{"formula": "Co(0001) on Ti-ended Ti2SC(0001) (211 MAX structure)", "xc": "r²SCAN+rVV10", "interfacial work of separation [J m-2]": 4.61, "work of adhesion Wad (at most 2γ_metal) [J m-2]": 4.61, "wetting angle [degrees]": 36.1, "equilibrium interfacial distance d0 [angstrom]": 2.23}
{"formula": "tetragonal ordered MgTe0.25Se0.5S0.25", "sg": "P-4m2", "case": "N_Se", "xc": "DD-RSH-CAM", "remark": "further charges may be stable", "acceptor ionization energy (-/0) [eV]": 0.96, "acceptor level (-/0) below Ec [eV]": 2.68}
{"formula": "rock salt PbTe", "sg": "Fm-3m", "case": "V_Te, in the growth that favours it most", "xc": "r²SCAN+rVV10 with HSE06 band edges", "remark": "further charges may be stable", "formation energy in the +2 charge state with the Fermi level at the valence band maximum [eV]": -0.01, "formation energy in the +1 charge state with the Fermi level at the valence band maximum [eV]": 0.73, "formation energy in the 0 charge state with the Fermi level at the valence band maximum [eV]": 1.35}
{"formula": "La3Ga4Cl", "sg": "I4/mcm", "xc": "r2SCAN", "critical temperature for superconductivity with Coulomb parameter μ* = 0.10 [K]": 0.13, "critical temperature for superconductivity with Coulomb parameter μ* = 0.16 [K]": 0.00}
{"formula": "Hg(BF4)Cl", "sg": "C2/m", "xc": "r²SCAN+rVV10", "electron effective mass parallel to the layers [m₀]": 0.79, "density of states effective mass for electrons [m₀]": 0.80, "NC (300 K) [cm^-3]": 1.8e+19, "E_CB2 − E_CB1 [eV]": 0.92, "effective hole mass [m₀]": 2.2, "in-plane mh* [m₀]": 1.6}
{"formula": "Ba3Te2Se", "sg": "Immm", "xc": "r²SCAN+rVV10", "Ba–Se nearest-neighbor distance [angstrom]": 3.34, "Ba–Te nearest-neighbor distance [angstrom]": 3.45}
{"formula": "monoclinic Tl2Cu2Hf3Se8", "sg": "C2/m", "xc": "r²SCAN+rVV10", "G [GPa]": 24.5, "modulus of elasticity [GPa]": 60.8, "ν": 0.24, "volumetric mass density [g cm⁻³]": 7.86, "bulk modulus of elasticity [GPa]": 34.7, "Ranganathan–Ostoja-Starzewski anisotropy index": 2.0}
{"formula": "orthorhombic V4HgO10", "sg": "Amm2", "case": "on the lattice of V4ZnO10", "xc": "HSE06", "net magnetic moment μ [Bohr magnetons per atom]": 0.13}
{"formula": "monoclinic GaPoBr", "sg": "P21/c", "case": "Zn_Ga, in the growth that favours it most", "xc": "r²SCAN+rVV10 with HSE06 band edges", "remark": "further charges may be stable", "formation energy in the +1 charge state with the Fermi level at the valence band maximum [eV]": 0.96, "formation energy in the 0 charge state with the Fermi level at the valence band maximum [eV]": 0.92, "formation energy in the -1 charge state with the Fermi level at the valence band maximum [eV]": 1.63}
{"formula": "Pt2AgGa", "sg": "P4/mmm", "xc": "LDA", "ΔEf [eV atom⁻¹]": -0.40}
{"formula": "monoclinic MgY4Se7", "sg": "Cm", "case": "+2% uniaxial strain along [010]", "xc": "PBEsol", "elastic strain energy [meV per atom]": 3.217, "σ (uniaxial, tension positive) [GPa]": 2.102}
{"formula": "orthorhombic Fe2Co3Pt2Ni", "sg": "Pmm2", "xc": "r2SCAN", "mean density of states in a window of roughly ±0.2 eV centred on EF [states/eV per atom]": 0.650, "electron spin polarization in an energy window around EF [%]": -63.31, "largest local magnetic moment (spin contribution) [Bohr magnetons]": 2.984}